First-principles data

DFT-r2SCAN predicts that Be₄TeO₇ (No. 186) has a density of 4.20 g/cm³, an energy above competing phases of -65 meV/atom and a cohesive energy of 5.47 eV/atom. When Be4TeO7 (cubic, F-43m) is measured, the density is 4.2 g/cm³ (powder, measured density).
r2SCAN+rVV10 gives NbNi₃P₃ (No. 11) (spin polarization neglected) a density of 7.03 g/cm³, a cohesive energy of 5.19 eV/atom and a states at Fermi level of 0.20 per eV per atom.
r2SCAN+rVV10 predicts that amorphous Zn₀.₅₆Si₀.₃Sn₀.₁₄O₁.₄₄ (remark: a learned potential made the glass) has a density of 4.62 g/cm³.
DFT-r2SCAN predicts that BaCa₄Zn (No. 123) has a density of 2.54 g/cm³.
DFT-r2SCAN predicts that TiNbVB₆ (No. 187) has a density of 5.54 g/cm³, an energy above competing phases of 21 meV/atom, a cohesive energy of 6.73 eV/atom and a states at Fermi level of 0.30 per eV per atom.
DFT-r2SCAN predicts that KTi2W2N5 (R-3m) has a density of 8.86 g/cm³, a cohesive energy of 6.09 eV/atom and a states at Fermi level of 0.24 per eV per atom.
DFT-r2SCAN predicts that MnGe₂ (No. 47) has a density of 6.72 g/cm³, a cohesive energy of 3.65 eV/atom and a states at Fermi level of 0.232 per eV per atom.
r2SCAN+rVV10 predicts that amorphous Ta₀.₇₁Hf₀.₁₇Zr₀.₁₂O₂.₃₅₅ (remark: a learned potential made the glass) has a density of 7.66 g/cm³.
r2SCAN+rVV10 predicts that amorphous Ti₀.₄₅Ta₀.₃₈Ba₀.₁₇O₂.₀₂ (remark: a learned potential made the glass) has a density of 5.85 g/cm³.
r2SCAN+rVV10 predicts that amorphous Si₀.₃₆Al₀.₃₅Hf₀.₂₉OxNy (N/(N+O) = 0.2) (remark: a learned potential made the glass) has a density of 4.98 g/cm³.
r2SCAN+U predicts that V₇SiO₂₀ (No. 1) (spin polarization neglected) has a density of 3.05 g/cm³.
DFT-r2SCAN gives MgGaF₅ (No. 20) a density of 4.09 g/cm³, an energy above competing phases of 17 meV/atom and a cohesive energy of 4.56 eV/atom.
DFT-r2SCAN predicts that MnFe₆Ge (No. 65) has a density of 8.02 g/cm³, an energy above competing phases of 90 meV/atom, a cohesive energy of 4.36 eV/atom and a states at Fermi level of 0.58 per eV per atom.
DFT-r2SCAN predicts that Sb3AsTe3 (R-3m) has a density of 6.15 g/cm³, an energy above competing phases of 26 meV/atom, a cohesive energy of 2.54 eV/atom and a states at Fermi level of 0.05 per eV per atom.
r2SCAN+rVV10 predicts that cinnabar (HgS) has a density of 8.11 g/cm³ and a cohesive energy of 2.15 eV/atom. When it is measured, the density is 8.187 g/cm³ (α (cinnabar)). When HgS (phase not stated) is measured, the cohesive energy is 398.3 kJ/mol (enthalpy of atomisation at 298 K).
a learned potential predicts that amorphous Ge33Si18Ga7Se42 has a density of 4.222 g/cm³, a number density of 37.911 atoms/nm³ and a mean coordination of 3.223.